Calculated properties

We ran r²SCAN and HSE06 on orthorhombic Cu₂ZnO₃ in Pmmn, #59 and found that its highest polar longitudinal frequency is 648 cm-1. We ran r2SCAN meta-GGA on rhombohedral BaTi₄S₈ in R3̄m, #166 and found that its mean Bader basin volume (Ba) is 29.4 Å³, its mean Bader basin volume (Ti) is 9.0 Å³ and its mean Bader basin volume (S) is 28.0 Å³. When tetragonal ScAl₂Ge in I4/mmm, #139 is calculated with r2SCAN meta-GGA, the unscreened plasma energy of free electrons is 5.70 eV, the least unscreened plasma energy over polarisations is 5.48 eV, the lowest plasmon is 16.10 eV, the sunlight absorbed by an opaque piece is 36 %, the daylight through a 10 nm film is 12 % and the width of hyperbolic range is 0.00 eV. We ran DFT (PBEsol) on a neutral vacancy on the Sb sublattice (11-fold site) in orthorhombic Cs₂Sb in Pnma, #62 (48-atom simulation cell) (remark: doubtful) and found that its net spin moment of the cell is 0.500 μB. We ran r2SCAN meta-GGA on orthorhombic MgAg₃Ga₂ in Cmmm, #65 and found that its states at the Fermi level per eV per atom of its element (Ag 4d) is 0.057, its states at the Fermi level per eV per atom of its element (Ga 4s) is 0.12 and its states at the Fermi level per eV per atom of its element (Ga 4p) is 0.46. We ran r2SCAN meta-GGA on L10 FeAu and found that its rms displacement at 298 K (Fe, c) is 0.072 Å, its rms displacement at 298 K (Fe, perpendicular to c) is 0.096 Å, its rms displacement at 298 K (Au, c) is 0.095 Å and its rms displacement at 298 K (Au, perpendicular to c) is 0.076 Å. We ran HSE06 hybrid DFT on Mo diffusing interstitially in anatase TiO₂ (q = +6) and found that its migration barrier (in all three dimensions) is 2.67 eV. We ran r2SCAN meta-GGA on sillenite Bi₁₂SiO₂₀ and found that its largest longitudinal e is 0.81 C/m², its largest longitudinal d is 13.5 pC/N, its largest shear d is 23.5 pC/N, its size of hydrostatic d is 0.0 pC/N, its largest longitudinal g is 28.7 mV m/N and its largest thickness coupling k2 is 1.5 %. When tetragonal HfAu in P4/nmm, #129 is calculated with PBE0, the volume is 19.4 Å³/atom. When tetragonal LaOs₂Si₂ in I4/mmm, #139 is calculated with r2SCAN meta-GGA, the states at Fermi level with spin-orbit coupling is 0.45 per eV per atom and the cohesive energy with spin-orbit coupling is 6.49 eV/atom. We ran r²SCAN+rVV10 on C24H18N6O2 in P-1 and found that its formation energy is -0.04 eV/atom. When neutral antisite Co on the Rh sublattice (site 2 of 2) in tetragonal Rh₂CoAl₄ in P4/mmm, #123 (28-atom simulation cell) is calculated with HSE12, the density of states within about 0.4 eV of the Fermi level is 0.262 states/eV per atom.